| compound | symmetry | theory | Re(ε) at 633 nm | optical dielectric constant (imaginary part, 633 nm) |
|---|---|---|---|---|
| La₃Ir₇Zn₂ intermetallic | R3̄m, no. 166 | r2SCAN | -9.5 | 28 |
| Fe₆Co intermetallic | R3̄, no. 148 | r2SCAN | -1.9 | 19 |
| Rh₄Sc₂GeSi | Amm2, no. 38 | r2SCAN | 5.9 | 22 |
| MgNi₂Sn₄ intermetallic | R3̄m, no. 166 | r2SCAN | 5.3 | 23 |
| yttrium tantalum platinum silicide Y₂TaPt₄Si₃ | P4̄m2, no. 115 | r2SCAN | 7.0 | 12 |
| LaNi₂Ga₂ intermetallic | I4/mmm, no. 139 | r2SCAN | -3.4 | 11 |
| HfNi6Ge4 | P-6m2 | r2SCAN | 3.8 | 21 |
| calcium gallium silicide CaGaSi | P6₃/mmc, no. 194 | r2SCAN | 12 | 7.3 |